Se (C2/m)
functional: DFT (PBE)
conventional cell volume (6 atoms): 138.9 Å³
volume per atom: 23.15 Å³

AgIn (P-6m2, no. 187)
functional: SevenNet-0 (machine-learned potential)
unit cell volume (Z = 1): 43.21 Å³
volume per atom: 21.60 Å³

YAuAl2 (Cmcm, no. 63)
functional: DFT (r2SCAN)
unit cell volume (16 atoms): 309.0 Å³

CaYbCdSb2 (Cmc2_1, no. 36)
functional: r2SCAN+rVV10
conventional cell volume (Z = 4): 571.4 Å³

Zr2N (P4_2/mnm, no. 136)
functional: SevenNet-l3i5 (machine-learned potential)
cell volume: 98.11 Å³
number of formula units Z: 2

Fe2Ni (P-3m1, no. 164)
functional: DFT (PBE)
unit-cell volume (3 atoms): 34.59 Å³
volume per atom: 11.53 Å³

Ni2ZrAl (Fm-3m)
functional: vdW-DF3-opt2
cell volume V: 225.9 Å³
number of atoms in the cell: 16
volume per atom: 14.12 Å³

Sm5CuPb3 (P63/mcm)
functional: DFT (r2SCAN)
volume of the unit cell: 517.1 Å³
number of atoms in the cell: 18

Ca3YRhO6 (R-3c, no. 167)
functional: DFT (r2SCAN)
cell volume (hexagonal axes, 66 atoms): 837.5 Å³

Hf2V3Pt (R-3m, no. 166)
functional: DFT (PBEsol)
cell volume (hexagonal axes, Z = 3): 286.3 Å³

CrB-type PrNi
functional: r2SCAN+D4
conventional cell volume (Z = 4): 176.2 Å³

GeTiTe3 (R-3, no. 148)
functional: DFT-LDA
volume of the conventional unit cell (hexagonal axes, 30 atoms): 782.7 Å³
volume per atom: 26.09 Å³